DFT results

r²SCAN with spin–orbit coupling predicts that holes in PbF2 (space group Fm-3m) has an absolute Seebeck coefficient S(T = 300 K) at doping level N = 1e+18 cm⁻³ of 875 μV K⁻¹, an absolute Seebeck coefficient S(T = 300 K) at doping level N = 1e+19 cm⁻³ of 677 μV K⁻¹, an absolute Seebeck coefficient S(T = 300 K) at doping level N = 1e+20 cm⁻³ of 479 μV K⁻¹ and an absolute Seebeck coefficient S(T = 300 K) at doping level N = 1e+21 cm⁻³ of 281 μV K⁻¹.
r²SCAN+rVV10 predicts that Ge1 N2 Y3 (space group P6_3/mmc) has a formation energy from the elements of -1.59 eV per atom.
r²SCAN predicts that As4 Mo11 Ta2 (space group C2/m) has a volume per atom of 16.5 Å³ per atom.
r²SCAN gives Fe5Rh2Pt5 (space group C2/m) a magnetic moment on the rhodium atom of 0.59 μ_B.
HSE predicts that As1 Cu2 Ga6 P3 Te4 (space group Fmm2) has a mean interatomic distance between phosphorus and its 4 nearest neighbouring atoms of 2.407 Å.
r²SCAN with HSE06 band edges predicts that substitutional nitrogen on the oxygen site in Ca1 O3 Sr2 (space group P-3m1) (2d site at (1/3, 2/3, 0.85), at the chemical potential limit minimizing the defect formation energy) has a ΔE_f(q = +2) with the Fermi energy at the VBM of -0.87 eV, a ΔE_f(q = +1) with the Fermi energy at the VBM of -0.11 eV, a ΔE_f(q = 0) with the Fermi energy at the VBM of 1.08 eV and a ΔE_f(q = -1) with the Fermi energy at the VBM of 3.62 eV.
r²SCAN+rVV10 gives C4HBr2NO2 (space group P2_1/c) a shear modulus μ of 6.8 GPa, a modulus of elasticity in tension of 17.9 GPa, a transverse contraction ratio of 0.32, a density of 2.82 g/cm3, an inverse volume compressibility of 14.1 GPa and a universal elastic anisotropy index of 9.5.
r²SCAN gives D03 PrMg3 a Re ε_r at 633 nm wavelength of -0.89 and an ε_2 at 633 nm of 18.